First-principles data

## Na2Ag2O3 (space group Pmma, #51)
DFT (r2SCAN) results
density: 4.88 g/cm³
cohesive energy: 3.09 eV/atom

## AgCrS2 (space group R3m, #160)
DFT (r2SCAN) results
density: 5.08 g/cm³
energy above competing phases: 13 meV/atom
cohesive energy: 3.80 eV/atom

## WZn3 (space group Pm-3m, #221)
DFT (r2SCAN) results
density: 11.31 g/cm³
energy above competing phases: 110 meV/atom
cohesive energy: 2.99 eV/atom
states at Fermi level: 0.20 per eV per atom

## GaSe6Br3 (space group C2/m, #12)
r2SCAN+D4 results
density: 3.83 g/cm³
energy above competing phases: 19 meV/atom

## NaLiSbBr4 (space group I-4m2, #119)
r2SCAN+rVV10 results
density: 4.02 g/cm³
energy above competing phases: 143 meV/atom
cohesive energy: 2.76 eV/atom
states at Fermi level: 0.14 per eV per atom

## W2O5Cl2 (space group Cmm2, #35)
r2SCAN+U+rVV10 results
density: 5.18 g/cm³
energy above competing phases: 18 meV/atom

## Tl2PdS2 (space group Pbam)
DFT (r2SCAN) results
density: 8.02 g/cm³
energy above competing phases: 23 meV/atom
cohesive energy: 3.27 eV/atom

## RbGeCl3 (space group P21/m)
DFT (PBE) results
density: 2.55 g/cm³
energy above competing phases: -82 meV/atom
cohesive energy: 3.13 eV/atom

## TiTa2 (space group I4/mmm, #139)
DFT (PBE) results
density: 12.66 g/cm³
energy above competing phases: 72 meV/atom
cohesive energy: 7.11 eV/atom
states at Fermi level: 2.06 per eV per atom

## Al2GaN3 (space group I4/mmm, #139)
DFT (PBEsol) results
density: 5.277 g/cm³
mean distance to the nearest neighbour: 2.028 Å
lattice constant a: 2.906 Å
lattice constant c: 12.35 Å
mean distance from the Al site to its 6 nearest neighbours: 2.051 Å

## Lu3BiPd2N3 (space group P4/mmm, #123)
DFT (PBE) results
density: 11.77 g/cm³
energy above competing phases: 91 meV/atom
cohesive energy: 5.43 eV/atom
states at Fermi level: 0.25 per eV per atom

## AgEuSeF (space group P4/nmm, #129)
DFT (r2SCAN) results
density: 7.53 g/cm³
cohesive energy: 4.32 eV/atom
states at Fermi level: 0.24 per eV per atom

## Fe2OCl4 (space group P-1, #2)
DFT (r2SCAN) results
density: 2.47 g/cm³
energy above competing phases: 34 meV/atom
cohesive energy: 3.68 eV/atom

## B4P2O11 (space group C2, #5)
DFT (r2SCAN) results
density: 1.84 g/cm³
energy above competing phases: 38 meV/atom
cohesive energy: 6.15 eV/atom

## ScS (space group P6_3/mmc, #194)
DFT (r2SCAN) results
density: 3.59 g/cm³
energy above competing phases: -52 meV/atom
states at Fermi level: 0.39 per eV per atom
measured: ScS (NaCl type, Fm-3m): density 3.66 g/cm³ (298 K)

## EuHfO3 (space group I4/mcm)
DFT (r2SCAN) results
density: 9.27 g/cm³
energy above competing phases: 14 meV/atom
cohesive energy: 7.02 eV/atom

## Hg2AuS2F (space group P2_1, #4)
r2SCAN+D4 results
density: 8.71 g/cm³
energy above competing phases: 16 meV/atom

## ordered ZrTe2.5S0.5 (space group Pm, #6)
r2SCAN+D4 results
density: 6.09 g/cm³
energy above competing phases: 63 meV/atom
states at Fermi level: 0.15 per eV per atom

## RaCd2As2 (space group I4/mmm, #139)
r2SCAN+rVV10 results
density: 7.39 g/cm³
energy above competing phases: 15 meV/atom
cohesive energy: 2.81 eV/atom

## AuTe2Cl (space group Cmcm)
r2SCAN+rVV10 results
density: 7.48 g/cm³
energy above competing phases: 46 meV/atom
cohesive energy: 2.84 eV/atom

## PtB (space group P-3m1)
DFT (r2SCAN) results
density: 14.73 g/cm³
energy above competing phases: 9 meV/atom
cohesive energy: 6.14 eV/atom
states at Fermi level: 0.08 per eV per atom
measured: PtB (P63/mmc): density 17.253 g/cm³ (X-ray)

## Na2H2S3O10F2 (space group P1, #1)
r2SCAN+rVV10 results
density: 2.29 g/cm³
energy above competing phases: 26 meV/atom
cohesive energy: 4.10 eV/atom

## MgGa2Ge2O8 (space group P2_1/c, #14)
DFT (r2SCAN) results
density: 4.38 g/cm³
energy above competing phases: 48 meV/atom
cohesive energy: 4.99 eV/atom

## AgP4Br (space group P2_1, #4)
DFT (r2SCAN) results
density: 3.74 g/cm³
cohesive energy: 3.10 eV/atom